Sr2AgGa2 (space group #12) was studied in r²SCAN, where its perceptual lightness L* equals 79, its a* value equals -4, its CIELAB b* equals 6 and its CIE 1976 a,b chroma equals 7.

Within r2SCAN+rVV10, the (0001) facet of AlSiSe3 (space group #162) (outermost layer 3 Se, subsurface Si) is found to have a cleavage energy Ecl of 17.2 meV Å⁻² and an isotropic surface stress f (tensile positive) of 0.0 N/m.

Within r²SCAN, Sc2NiAl (space group #25) is found to have a real part of the dielectric function at 633 nm of 4.4 and an imaginary part of the dielectric function at 633 nm of 15.

Within r2SCAN with HSE06 band edges, an interstitial Li atom in diberyllium carbide (space group #225) (in the growth environment that most promotes this defect) is found to have a midgap formation energy of 2.67 eV.

Within r2SCAN+rVV10 and r2SCAN, MgCdTe2 (space group #31) is found to have a position of the strongest Raman peak of 51 cm^-1, an area fraction of the most intense Raman line in per cent of 36, a Raman scattering efficiency S of the strongest mode of 150 ×10⁻⁹ per cm per sr, a Raman efficiency (total) of 420 ×10⁻⁹ per cm per sr and a Tr(ε∞)/3 of 5.99.

Within r2SCAN+U, Ruddlesden–Popper Na2Gd2Ti3O10 is found to have a density of 5.38 g/cm^3 and a decomposition energy ΔEd (compound minus competing phases) of 79 meV/atom.

Mn7(HPO4)4(PO4)2 (space group #2) was studied in r2SCAN+U, where its average atomic basin volume of manganese from Bader analysis equals 10.5 Å3, its average atomic basin volume of hydrogen from Bader analysis equals 1.2 Å3, its average atomic basin volume of phosphorus from Bader analysis equals 2.8 Å3 and its average atomic basin volume of oxygen from Bader analysis equals 14.8 Å3.

A (010)-oriented slab of Y2PtGa2 (with a thickness of about 8 Å, orientation given in the ordered crystal's own axes) was studied in r²SCAN, where its density of states N(E) averaged over approximately EF ± 0.2 eV equals 0.564 states/eV per atom.

The complex formed by a F-for-O substitution and a P-for-Si substitution in hafnon (hafnium(IV) silicate) was studied in PBE0 (remark: some electrons of F_O–P_Si(-6) may be the host's own; F_O–P_Si(-6) may not be converged; the host may rearrange around F_O–P_Si(-6); the host may rearrange around F_O(-1); some electrons of P_Si(-5) may be the host's own; P_Si(-5) may not be converged), where its binding energy Eb for (F_O-P_Si)^6- formed from F_O^1- + P_Si^5- (> 0 is attractive) equals 1.41 eV.

Within r²SCAN, AgAlSnSe4 (space group #74) is found to have a median energy of optical transitions of 4.346 eV.

SrPd2F11 (space group #140) was studied in r²SCAN, where its C11 equals 84.7 GPa, its C12 equals 47.8 GPa, its C13 equals 33.4 GPa, its C33 equals 59.2 GPa, its C44 equals 23.3 GPa and its C66 equals 27.1 GPa.

Within r²SCAN, Tb(CH3ON)2(HCO2)3 (space group #5) is found to have an average atomic basin volume of nitrogen from Bader analysis of 16.9 Å3, an average atomic basin volume of hydrogen from Bader analysis of 4.7 Å3, an average atomic basin volume of terbium from Bader analysis of 13.5 Å3, an average atomic basin volume of carbon from Bader analysis of 6.3 Å3 and an average atomic basin volume of oxygen from Bader analysis of 15.7 Å3.

Pt3CrTe8 (space group #12) was studied in r2SCAN+rVV10, where its electronic density of states N(EF) with SO coupling equals 0.20 per eV per atom.

BaSiTeO6 (space group #163) was studied in r2SCAN shifted to the HSE06 gap, where its long-wavelength limit of the optical refractive index n∞ equals 1.77, its high-frequency dielectric constant ε∞ equals 3.13, its 589 nm refractive index equals 1.79, its optical birefringence (λ → ∞) equals 0.035, its birefringence Δn at 589 nm equals 0.038 and its νd equals 52.

Within r2SCAN+rVV10, C15H9NO3 (space group #4) is found to have a calculated Eg (direct) of 1.99 eV.

Nb15Ru (space group #221) was studied in r²SCAN, where its R(450 nm) equals 59 %, its R(550 nm) equals 61 %, its R(633 nm) equals 61 % and its R(650 nm) equals 60 %.

Sc2SbBi (space group P63/mmc) (+0.5% biaxial strain in the (0001) plane) was studied in PBEsol (remark: without LO-TO splitting), where its ω_max(Γ) equals 245 cm^-1.

GaAl2N3 (space group #9) was studied in r²SCAN (remark: signs depend on the cell's orientation), where its piezoelectric coefficient d31 equals 0.7 pC/N, its piezoelectric coefficient d32 equals 0.7 pC/N, its piezoelectric coefficient d33 equals -1.4 pC/N and its piezoelectric coefficient d35 equals 0.0 pC/N.

HfTe4 (space group #11) was studied in vdW-DF3-opt2, where its ΔEf equals -0.47 eV/atom.

Within r²SCAN, PuCo3 (space group #166) is found to have a magnetic moment per atom of 1.88 Bohr magnetons per atom.

RbPu2F7 (space group #65) was studied in r²SCAN, where its local magnetic moment on Pu equals 4.38 μ_B.

Within r²SCAN, NaAc2TaO6 (space group #14) is found to have a calculated minimum direct band gap with spin-orbit coupling of 4.78 eV.

Within r²SCAN, a neutral In-on-Sc antisite (12-fold site) in Sc3InO2 (space group #59) (simulation box of 24 atoms) is found to have a density of states N(E) averaged over approximately EF ± 0.4 eV of 0.290 states/eV per atom.

Nb14RhIr (space group #65) was studied in r²SCAN, where its calculated band gap Eg equals 0.00 eV.